Computed values

We ran GFN1-xTB (tight binding) on open-framework Si (Si24) and found that its volume of the unit cell is 569.5 Å³ and its number of atoms in the cell is 24.

When CsPdBr3 (P63/mmc) is calculated with r²SCAN+rVV10, the volume of the unit cell is 306.3 Å³ and the number of atoms in the cell is 10.

When Pt3Ta (No. 11) is calculated with PBE, the volume of the unit cell is 254.7 Å³ and the number of atoms in the cell is 16.

We ran r2SCAN on PbSbF7 (No. 4) and found that its volume of the unit cell (18 atoms) is 276.8 Å³.

We ran PBEsol on Pt6SiGe2 (No. 174) and found that its volume of the unit cell (9 atoms) is 134.2 Å³ and its volume per atom is 14.91 Å³.

We ran r²SCAN+rVV10 on UMoO6 (C2/m) and found that its volume of the unit cell (32 atoms) is 478.4 Å³ and its volume per atom is 14.95 Å³.

When InLa2ScO6 (No. 146) is calculated with MACE-MPA-0 (machine-learned potential), the volume of the unit cell (hexagonal axes, Z = 3) is 428.1 Å³.

When Cr2O3 (No. 60) is calculated with r2SCAN, the volume of the unit cell is 187.0 Å³ and the number of atoms in the cell is 20.

We ran r2SCAN on TaScC (No. 216) and found that its volume of the unit cell is 732.5 Å³ and its number of atoms in the cell is 48.

We ran r²SCAN+U+rVV10 on Al4V2O9 (P-3c1) and found that its volume of the unit cell (Z = 2) is 270.9 Å³.

When Cd2LaCsTe2S2 (No. 166) is calculated with r²SCAN+rVV10, the volume of the unit cell (hexagonal axes) is 815.0 Å³ and the number of formula units Z is 3.

When NiCoSi4 (No. 166) is calculated with MACE-MPA-0 (machine-learned potential), the volume of the unit cell (hexagonal axes, 18 atoms) is 236.5 Å³.

When SnScTe (No. 129) is calculated with SevenNet-0 (machine-learned potential), the volume of the unit cell (Z = 2) is 151.9 Å³.

We ran MACE-MPA-0 (a learned potential that was trained on PBE), at its own relaxed structure and not DFT's on AlTaNi2 (No. 225) and found that its volume of the unit cell is 213.0 Å³, its number of formula units Z is 4 and its volume per atom is 13.31 Å³.

We ran r2SCAN on AlTa3 (No. 63) and found that its volume of the unit cell (Z = 4) is 277.4 Å³.

We ran r²SCAN+U on ordered W0.5Mo0.5O2 (No. 65) and found that its volume of the unit cell is 141.4 Å³, its number of atoms in the cell is 12 and its volume per atom is 11.78 Å³.

When Cu2BiLaO2Se2 (No. 99) is calculated with r2SCAN, the volume of the unit cell (Z = 1) is 142.0 Å³.

When C10H9ClN2O (P-1) is calculated with rVV10 (remark: doubtful: the cell isn't fully relaxed), the volume of the unit cell is 447.5 Å³ and the number of atoms in the cell is 46.

We ran PBEsol on CuAu-ordered GaP0.5As0.5 and found that its volume of the unit cell (4 atoms) is 87.14 Å³.

We ran MACE-MPA-0 (machine-learned potential) on AlZnCo4Ti2 (No. 123) and found that its volume of the unit cell (Z = 1) is 98.98 Å³ and its volume per atom is 12.37 Å³.

We ran PBE+D3(BJ) on TaNBr (P-3m1) and found that its volume of the unit cell (Z = 4) is 208.1 Å³.

We ran r2SCAN on CuRh2V (No. 123) and found that its volume of the unit cell (4 atoms) is 51.84 Å³.

We ran EAM (force field) on Al3CuAg (No. 164) and found that its volume of the unit cell is 174.5 Å³ and its number of formula units Z is 2.

When NaCsS (No. 129) is calculated with r²SCAN+rVV10, the volume of the unit cell is 176.9 Å³ and the number of atoms in the cell is 6.

When W2Ta5 (No. 166) is calculated with r2SCAN, the volume of the unit cell (hexagonal axes, 21 atoms) is 363.9 Å³.

We ran r²SCANh on Sb12SiO20 (I23) and found that its volume of the unit cell (Z = 2) is 973.5 Å³.

We ran optB88-vdW on Ni2B (No. 140) and found that its volume of the unit cell is 106.0 Å³ and its number of formula units Z is 4.

We ran PBEsol on Bi3Te4 (No. 166) and found that its volume of the unit cell (hexagonal axes) is 698.9 Å³, its number of formula units Z is 3 and its volume per atom is 33.28 Å³.

We ran MACE-MPA-0 (machine-learned potential) on Ge3Si2C (No. 156) and found that its volume of the unit cell (Z = 1) is 110.3 Å³.

When Zr3NbTa2Au4 (Amm2) is calculated with r2SCAN, the volume of the unit cell is 379.4 Å³ and the number of atoms in the cell is 20.

When ZnAgPO4 (No. 82) is calculated with PBEsol, the volume of the unit cell (Z = 2) is 188.8 Å³.

We ran r²SCANh on Nb2LaO6 (No. 51) and found that its volume of the unit cell (18 atoms) is 247.3 Å³ and its volume per atom is 13.74 Å³.